PBEsol+DMFT gives Pd2Ir3 (space group I4/mmm) an electronic heat capacity coefficient γ of 15.780 mJ/(mol K²). r2SCAN gives TiFe2Pt3 (space group Pmmm) an energy above hull of 30 meV/atom, a cohesive energy of 5.78 eV/atom, a states at Fermi level of 0.47 per eV per atom, an unenhanced Sommerfeld coefficient of 6.60 mJ/(mol K²), a density of 14.38 g/cm³ and a formation energy with spin-orbit coupling of -0.590 eV/atom. r2SCAN predicts that Co10WB3 (space group Fm-3m) has an energy above hull of 57 meV/atom, a cohesive energy of 5.38 eV/atom, a states at Fermi level of 0.53 per eV per atom, an unenhanced Sommerfeld coefficient of 17.5 mJ/(mol K²), a density of 9.62 g/cm³ and a formation energy with spin-orbit coupling of -0.102 eV/atom. r2SCAN+rVV10 predicts that ZrTi3Te8 (space group R-3m) has an energy above hull of 24 meV/atom, a cohesive energy of 4.26 eV/atom, a states at Fermi level of 0.37 per eV per atom, an unenhanced Sommerfeld coefficient of 10.3 mJ/(mol K²), a density of 5.95 g/cm³ and a formation energy with spin-orbit coupling of -0.859 eV/atom. r2SCAN predicts that NiNb4P (space group P4/mcc) has an energy above hull of 107 meV/atom, a cohesive energy of 6.13 eV/atom, a states at Fermi level of 0.72 per eV per atom, an unenhanced Sommerfeld coefficient of 10.26 mJ/(mol K²) and a density of 8.18 g/cm³. r2SCAN gives Cu2YKAs2 (space group P-3m1) an energy above hull of 0.0 meV/atom, a cohesive energy of 3.89 eV/atom, a states at Fermi level of 0.15 per eV per atom, an unenhanced Sommerfeld coefficient of 2.22 mJ/(mol K²) and a density of 5.16 g/cm³. r2SCAN gives TaW4Mo (space group P-3m1) an energy above hull of 9 meV/atom, a cohesive energy of 7.65 eV/atom, a states at Fermi level of 0.35 per eV per atom, an unenhanced Sommerfeld coefficient of 4.92 mJ/(mol K²), a density of 17.37 g/cm³ and a formation energy with spin-orbit coupling of -0.075 eV/atom. r2SCAN gives Ca2PtAg (space group Fm-3m) an energy above hull of 39 meV/atom, a cohesive energy of 3.82 eV/atom, a states at Fermi level of 0.53 per eV per atom, an unenhanced Sommerfeld coefficient of 5.00 mJ/(mol K²), a density of 7.06 g/cm³ and a formation energy with spin-orbit coupling of -0.606 eV/atom. PET-OMAD-S (machine-learned potential) predicts that CrB-type NiHf has a lowest optical phonon at the zone centre (negative if imaginary) of 99.29 cm⁻¹, a mean linear thermal expansion coefficient at 300 K of 9.556 10⁻⁶/K, a mean Grüneisen parameter at 300 K of 1.655, a heat capacity at constant pressure at 300 K of 48.50 J/(mol K) and an entropy at 298.15 K of 73.96 J/(mol K). r2SCAN gives CoYGe2 (space group Cmcm) an isochoric heat capacity (50 K) of 28.4 J/(mol K), an isochoric heat capacity (100 K) of 62.8 J/(mol K), an isochoric heat capacity (200 K) of 87.2 J/(mol K), an isochoric heat capacity (298 K) of 93.6 J/(mol K), an isochoric heat capacity (600 K) of 98.0 J/(mol K) and an isochoric heat capacity (1000 K) of 99.2 J/(mol K). r2SCAN gives ScCo2As2 (space group P4/nmm) an energy above hull of 166 meV/atom, a cohesive energy of 4.40 eV/atom, a states at Fermi level of 0.49 per eV per atom, an unenhanced Sommerfeld coefficient of 5.80 mJ/(mol K²) and a density of 7.11 g/cm³. r2SCAN gives AuSn with Fe on 5 of 10 Au sites (remark: it fails the test of stability) a volume change on forming from the elements of -1.93 %, a heat of formation of -0.0252 eV/atom and an energy above competing phases of 0.1033 eV/atom. r2SCAN predicts that YNi5Sb3 (space group Cmcm) has an energy above hull of 79 meV/atom, a cohesive energy of 4.26 eV/atom, a states at Fermi level of 0.57 per eV per atom, an unenhanced Sommerfeld coefficient of 11.97 mJ/(mol K²), a density of 8.27 g/cm³ and a formation energy with spin-orbit coupling of -0.361 eV/atom. r2SCAN gives Pd7ZrSb2 (space group I4/mmm) an energy above hull of 32 meV/atom, a cohesive energy of 4.52 eV/atom, a states at Fermi level of 0.32 per eV per atom, an unenhanced Sommerfeld coefficient of 7.5 mJ/(mol K²), a density of 9.97 g/cm³ and a formation energy with spin-orbit coupling of -0.568 eV/atom. r2SCAN+rVV10 gives Ag5RhBr12 (space group C2/m) an energy above hull of 35 meV/atom, a cohesive energy of 2.54 eV/atom, a states at Fermi level of 0.71 per eV per atom, an unenhanced Sommerfeld coefficient of 30.2 mJ/(mol K²) and a density of 5.61 g/cm³. r2SCAN gives PtPd2La2 (space group Immm) an energy above hull of 76 meV/atom, a cohesive energy of 5.30 eV/atom, a states at Fermi level of 0.52 per eV per atom, an unenhanced Sommerfeld coefficient of 6.15 mJ/(mol K²), a density of 9.91 g/cm³ and a formation energy with spin-orbit coupling of -0.930 eV/atom. PET-MAD, harmonic, at constant volume, on a structure that the potential relaxed and DFT didn't gives CaAlSn5 (space group R-3m) a harmonic heat capacity at 298 K by a learned potential of 167.3 J/(mol K). PBEsol+DMFT gives Ti4GePN2 (space group P-6m2) (at the lattice parameters of V4GePN2) an electronic heat capacity coefficient γ of 7.056 mJ/(mol K²). r2SCAN gives Y4Ge7 (space group C2221) an energy above hull of 15 meV/atom, a cohesive energy of 4.70 eV/atom, a states at Fermi level of 0.29 per eV per atom, an unenhanced Sommerfeld coefficient of 7.6 mJ/(mol K²) and a density of 6.11 g/cm³. PBEsol predicts that BeMgSi2P4 (space group I-4) has a mean linear thermal expansion coefficient at 300 K of 3.347 10⁻⁶/K, a mean Grüneisen parameter at 300 K of 0.484, a heat capacity at constant pressure at 300 K of 160.16 J/(mol K) and an entropy at 298.15 K of 158.16 J/(mol K). r2SCAN predicts that Co2YB2 (space group C2/c) has an energy above hull of 77 meV/atom, a cohesive energy of 5.64 eV/atom, a states at Fermi level of 0.24 per eV per atom, an unenhanced Sommerfeld coefficient of 2.80 mJ/(mol K²) and a density of 6.44 g/cm³. PBEsol predicts that AlInCu2O4 (space group C2/m) has a lowest optical phonon at the zone centre (negative if imaginary) of 104.7 cm⁻¹, a mean linear thermal expansion coefficient at 300 K of 5.140 10⁻⁶/K, a mean Grüneisen parameter at 300 K of 0.830, a heat capacity at constant pressure at 300 K of 154.40 J/(mol K) and an entropy at 298.15 K of 166.64 J/(mol K). PBEsol+DMFT gives a (001)-oriented film of Al8Rh2Fe (approximately 11 Å thick, indexed in the ordered unit cell, with Ga on the outermost Al sites) an electronic heat capacity coefficient γ of 19.68 mJ/(mol K²). PBEsol gives YSc4N5 (space group I4/m) a lowest optical phonon at the zone centre (negative if imaginary) of 200.6 cm⁻¹, a mean linear thermal expansion coefficient at 300 K of 8.440 10⁻⁶/K, a thermal expansion coefficient across the c axis at 300 K of 7.933 10⁻⁶/K, a thermal expansion coefficient along the c axis at 300 K of 9.455 10⁻⁶/K, a mean Grüneisen parameter at 300 K of 1.860 and a heat capacity at constant pressure at 300 K of 197.0 J/(mol K). r2SCAN gives Ti3Mn2Pd (space group P4/mmm) an energy above hull of 0.0 meV/atom, a cohesive energy of 4.42 eV/atom, a states at Fermi level of 0.25 per eV per atom, an unenhanced Sommerfeld coefficient of 3.54 mJ/(mol K²) and a density of 7.21 g/cm³. r2SCAN gives ScGa (space group Cmcm) an isochoric heat capacity (50 K) of 12.2 J/(mol K), an isochoric heat capacity (100 K) of 31.4 J/(mol K), an isochoric heat capacity (200 K) of 44.0 J/(mol K), an isochoric heat capacity (298 K) of 47.0 J/(mol K), an isochoric heat capacity (600 K) of 49.2 J/(mol K) and an isochoric heat capacity (1000 K) of 49.6 J/(mol K). r2SCAN predicts that RhGaF6 (space group R-3) has an isochoric heat capacity (50 K) of 20.8 J/(mol K), an isochoric heat capacity (100 K) of 66.4 J/(mol K), an isochoric heat capacity (200 K) of 129.6 J/(mol K), an isochoric heat capacity (298 K) of 159.2 J/(mol K), an isochoric heat capacity (600 K) of 188.0 J/(mol K) and an isochoric heat capacity (1000 K) of 195.2 J/(mol K). r2SCAN gives Sn3CuBa3 (space group C2/m) an energy above hull of 91 meV/atom, a cohesive energy of 3.46 eV/atom, a states at Fermi level of 0.46 per eV per atom, an unenhanced Sommerfeld coefficient of 7.63 mJ/(mol K²), a density of 5.55 g/cm³ and a formation energy with spin-orbit coupling of -0.637 eV/atom. PBEsol+DMFT predicts that Pd3Ni5Nb (space group Imm2) has an electronic heat capacity coefficient γ of 43.902 mJ/(mol K²). r2SCAN predicts that NbP4O12 (space group C2/c) has a vibrational entropy (50 K) of 20 J/(mol K), a vibrational entropy (100 K) of 70 J/(mol K), a vibrational entropy (200 K) of 173 J/(mol K), a vibrational entropy (298 K) of 265 J/(mol K), a vibrational entropy (600 K) of 484 J/(mol K) and a vibrational entropy (1000 K) of 677 J/(mol K). r2SCAN predicts that SnCoS (space group P2_1/c) has a vibrational entropy (50 K) of 5.1 J/(mol K), a vibrational entropy (100 K) of 21.6 J/(mol K), a vibrational entropy (200 K) of 54.9 J/(mol K), a vibrational entropy (298 K) of 80.4 J/(mol K), a vibrational entropy (600 K) of 129.6 J/(mol K) and a vibrational entropy (1000 K) of 167.1 J/(mol K). r2SCAN+rVV10 gives SnN2S2 (space group C2/m) a vibrational entropy (50 K) of 30.5 J/(mol K), a vibrational entropy (100 K) of 71.5 J/(mol K), a vibrational entropy (200 K) of 133.0 J/(mol K), a vibrational entropy (298 K) of 175.0 J/(mol K), a vibrational entropy (600 K) of 254.0 J/(mol K) and a vibrational entropy (1000 K) of 313.5 J/(mol K).